DFT results

crystal, symmetry, functional, result
InCdCl₃, Pm3̄m, r²SCAN+rVV10, conventional cell volume 136.3 Å³; number of atoms in the cell 5; volume per atom 27.26 Å³
Ir₆TaNb, P6̄m2, r2SCAN, unit cell volume 119.0 Å³; number of formula units Z 1
CsCl-type HfCo, -, r²SCAN+rVV10, unit cell volume (Z = 1) 31.48 Å³
Al₂Ni₃Mg, P4/mmm, r2SCAN, unit cell volume (Z = 1) 74.70 Å³; volume per atom 12.45 Å³
AlBNP, P3m1, MACE-MPA-0 (machine-learned potential), cell volume (4 atoms) 46.94 Å³
LuCoC, P42/mmc, r2SCAN, cell volume V (6 atoms) 85.50 Å³
Fe9CoPd2, P4/mmm, PBEsol, unit cell volume 144.7 Å³; number of formula units Z 1; volume per atom 12.06 Å³
SrZrF₆ (strontium hexafluorozirconate), Cmme, PBEsol, cell volume V (32 atoms) 436.4 Å³
FeMnZrSi₂, I4̄m2, r2SCAN, cell volume V 144.0 Å³; number of formula units Z 2
Cs2SnI3Br, I4mm, r2SCAN, unit cell volume (Z = 2) 725.8 Å³
Si₉C₆N₄, Cm, PBE, unit cell volume (Z = 2) 406.6 Å³; volume per atom 10.70 Å³
LaAuSe2, Pnnm, HSE06, volume of the conventional unit cell (8 atoms) 230.8 Å³; volume per atom 28.85 Å³
BiLaTeO₆, P2₁2₁2₁, r2SCAN, cell volume V 537.1 Å³; number of formula units Z 4
Ba2HoCu2CoO7, Pmmm, r²SCAN+U, unit cell volume 172.9 Å³; number of atoms in the cell 13; volume per atom 13.30 Å³
BiAlFe₆N₂, Fm3̄m, PBEsol, cell volume V 450.3 Å³; number of atoms in the cell 40; volume per atom 11.26 Å³
AlTaTi₂, Cmcm, r2SCAN, cell volume V (16 atoms) 267.0 Å³
Hg₂SeTe, P4̄m2, Stillinger-Weber (force field), cell volume 123.4 Å³; number of atoms in the cell 4; volume per atom 30.84 Å³
Al₅Ga₂PAs₆, Cm, PBE, cell volume V 649.6 Å³; number of formula units Z 2
RbBr₂Cl, P4/mmm, PET-MAD-S 1.6 (machine-learned potential), volume of the conventional unit cell 172.8 Å³; number of atoms in the cell 4
Tl₂O (thallium(I) oxide), R3̄m, vdW-DF3-opt2, unit-cell volume (hexagonal axes) 418.7 Å³; number of formula units Z 6
RbH₄Cl₅, I4̄, r2SCAN, volume of the conventional unit cell (Z = 2) 470.8 Å³; volume per atom 23.54 Å³
IrZrY, P6̄2m, r2SCAN, unit cell volume 199.8 Å³; number of formula units Z 3
Pb₂K₃Cl₈, P1̄, r2SCAN, unit cell volume 493.2 Å³; number of atoms in the cell 13; volume per atom 37.94 Å³
Zn₂Hg₂MgTe₅, I4̄m2, PET-MAD-S 1.6 (machine-learned potential), cell volume 644.3 Å³; number of formula units Z 2